ordered In0.2Ga0.2Al0.6N (space group Imm2) was studied in r²SCAN, where its lowest zone-center optical phonon frequency (negative if imaginary) equals 109.8 1/cm, its one-third of the trace of the high-frequency dielectric tensor equals 5.012 and its static refractive index n(0) averaged over directions equals 2.239.
Within r²SCAN, MgCaSeS (space group Amm2) (uniaxially strained by -1.2% along [010]) is found to have a lowest zone-center optical phonon frequency (negative if imaginary) of -115.4 1/cm.
RuTaSi (space group P2_1/m) was studied in MACE-MPA-0 (machine-learned potential), where its lowest zone-center optical phonon frequency (negative if imaginary) equals 73.16 1/cm.
HgLiFrS2 (space group I-4m2) (sheared by +2.25% between the [110] and [001] axes) was studied in PBEsol, where its lowest zone-center optical phonon frequency (negative if imaginary) equals 39.86 1/cm.
Mg2Hg3STe4 (space group R3m) was studied in PBEsol, where its lowest zone-center optical phonon frequency (negative if imaginary) equals 14.44 1/cm.
TiHf2S6 (space group P-3m1) was studied in MACE-MPA-0+D3(BJ) (machine-learned potential), where its lowest zone-center optical phonon frequency (negative if imaginary) equals 19.46 1/cm.
Pt3Nb2 (space group Immm) was studied in HSE06, where its lowest zone-center optical phonon frequency (negative if imaginary) equals 83.75 1/cm.
Within r²SCAN, A15 IrV3 (sheared by +0.75% between the [001] and [110] axes) is found to have a lowest zone-center optical phonon frequency (negative if imaginary) of 138.3 1/cm.
HfO2 (hafnium dioxide) (space group C2/m) was studied in r²SCAN, where its lowest zone-center optical phonon frequency (negative if imaginary) equals 123.6 1/cm.
Within r²SCAN, Pt3S (space group Cmcm) is found to have a lowest zone-center optical phonon frequency (negative if imaginary) of 14.66 1/cm.
Al3BN2As2 (space group Cm) was studied in r²SCAN, where its lowest zone-center optical phonon frequency (negative if imaginary) equals 105.7 1/cm.
Within PBEsol, Ba2AlTaO6 (barium aluminum tantalate) (space group Fm-3m) (in the unit cell of Sr2AlTaO6) is found to have a lowest zone-center optical phonon frequency (negative if imaginary) of 150.6 1/cm, a one-third of the trace of the high-frequency dielectric tensor of 4.750, a static refractive index n(0) averaged over directions of 2.180 and an optical anisotropy Δn (n_e − n_o) of 0.000.